1. monoclinic AgPuSeTe (space group No. 12): r²SCAN+rVV10 electron mass parallel to the a-axis 6.2 m0, b-axis electron effective mass 23 m0
2. SrBi2O4(100) on top of B6P(10-11): r²SCAN+rVV10 ideal work of separation 1.12 J m-2, minimum interfacial distance 1.41 Å, interface dipole barrier -2.98 eV
3. RbNa(NH2)2 (space group Pnma): r²SCAN+rVV10 m*_DOS (electrons) 0.45 m0, effective density of states for electrons at T = 300 K 7.5e+18 cm⁻³, gap to the next-higher conduction band 0.89 eV, effective mass of a hole (m*h) 2.3 m0, hole density-of-states effective mass 3.9 m0, Nv at 300 K 1.9e+20 cm⁻³
4. hexagonal barium rhodium boride BaRh3B2 (space group No. 191): r2SCAN elastic stiffness C11 324 GPa, elastic stiffness C12 128 GPa, elastic stiffness C13 96.2 GPa, elastic stiffness C33 392 GPa, elastic stiffness C44 79.1 GPa
5. monoclinic samarium orthoantimonate (space group No. 14): r2SCAN electron Fröhlich coupling constant 1.97, polaron binding energy for electrons 125 meV, electron polaron mass 0.77 m0, Frohlich coupling strength for holes 7.64, effective longitudinal optical phonon frequency 62 meV
6. trigonal CoGeNi3Si (space group No. 156): LDA (remark: doubtful: it includes the strain energy of another functional's geometry) formation energy per atom -0.43 eV per atom
7. hexagonal platinum(IV) sulfide (space group No. 186): MVS me* 0.36 m0
8. trigonal Al2AsInSb2 (space group No. 156), on the lattice of InGa2AsSb2: PBEsol lowest optical phonon frequency at Γ (imaginary shown as negative) 35.16 cm⁻¹
9. tetragonal chromium sulfide chloride (space group No. 88): r²SCAN+rVV10 net spin moment 1.00 μ_B/atom
10. monoclinic Br6Cd3HfSe2 (space group No. 14): r2SCAN (remark: doubtful: it includes the strain energy of another functional's geometry) formation energy per atom -1.23 eV per atom
11. Mg6In3Al (space group P-3m1): r2SCAN principal component of the electric field gradient at the aluminum site -1.87 ×10²¹ V/m², asymmetry parameter η of the Al EFG tensor 0.00, size of the Al NMR quadrupolar coupling CQ 6.63 MHz, highest Al NQR frequency 1.99 MHz
12. CuGaSe2(110) covered by InGaP2(100) [zincblende (110)]: r²SCAN+rVV10 (remark: not checked against measurements) ΔEv (film relative to the substrate) -0.37 eV, ΔEc (film relative to the substrate) 0.43 eV
13. orthorhombic yttrium magnesium scandium sulfide YMgScS4 (space group No. 74), p-type carriers: r²SCAN + spin-orbit coupling peak relaxation-time-normalized power factor at 300 K with S at least 100 μV K⁻¹ in absolute value 12 ×10¹⁰ W/(m K² s)
14. Sc2S3 (space group Immm): PET-OMAD-S (machine-learned potential) (remark: without LO-TO splitting) ω_max(Γ) 319 cm⁻¹
15. CsOsF6 (space group R-3m): r2SCAN mean atomic volume 18.4 Å3/atom
16. Li3VF6 (space group C2/c), neutral F vacancy (site 1 of 9), 60-atom cell: WC total spin magnetic moment of the cell 13 Bohr magnetons, largest on-site spin moment 1.776 Bohr magnetons